{"formula": "monoclinic hafnium(IV) oxide", "case": "N–N complex (N_{i}–N_{i})", "xc": "HSE06", "remark": "N_i–N_i(-6) can rearrange into a lower defect; N_i–N_i(-6) is lower with its parts further apart; the host may rearrange around N_i–N_i(-6); N_i–N_i(-6) may not be converged; N_i(-3) can rearrange into a lower defect; the host may rearrange around N_i(-3); N_i can rearrange into a lower defect", "binding energy of the complex (> 0 is attractive) for n-type limit, EF = Ec [eV]": -1.37}
{"formula": "cubic boron nitride (BN)", "sg": "F-43m, #216", "case": "Be–vacancy complex (BeB–VN)", "xc": "HSE06", "remark": "Be_B–v_N(-2) has rearranged away from the named sites; v_N can rearrange into a lower defect", "binding energy of the complex (> 0 is attractive) for Be_{B}′ + V_{N}′ → (Be_{B}–V_{N})′′ [eV]": 0.14}